| formula | symmetry | method | total magnetic moment per formula unit [μB] |
|---|---|---|---|
| tetragonal Lu2GaSi2 | P4/mbm, #127 | DFT-r2SCAN | 0.00 |
| tetragonal Ca2NiCoN2 | P42/mnm, #136 | DFT-r2SCAN | 1.00 |
| tetragonal CrRu2O6 | P42/mnm, #136 | DFT-PBEsol | 0.00 |
| BaZr4Ti22Tc24 | P4/mmm | DFT-r2SCAN | 0.00 |
| monoclinic Ag6Al5 | Cm, #8 | DFT-r2SCAN | 0.00 |
| monoclinic Na2HgMnCl6 | P21/c, #14 | r2SCAN+U | 0.00 |
| tetragonal TaNbGeSi3 | P4mm, #99 | DFT-r2SCAN | 0.00 |
| Na2Re3O9 | P-3m1 | DFT-r2SCAN | 0.00 |
| trigonal Fe5Ge | P-3m1, #164 | mBEEF | 12.01 |
| orthorhombic Ba2Sb2O7 | Imma, #74 | DFT-HSE06 | 0.00 |
| TlAlSiO4 | P21/c | DFT-r2SCAN | 0.00 |
| rhombohedral Ca2Pt3 | R-3m, #166 | DFT-r2SCAN | 0.00 |
| tetragonal Ba3Si2O5Br4 | P4212, #90 | DFT-r2SCAN | 0.00 |
| orthorhombic Ti2O3F2 | Cmmm, #65 | DFT-r2SCAN | 0.00 |
| tetragonal HgO (mercuric oxide) | P4122, #91 | r2SCAN+rVV10 | 0.00 |
| tetragonal HfTiCo2Cu2Al2 | P-4m2, #115 | DFT-r2SCAN | 0.00 |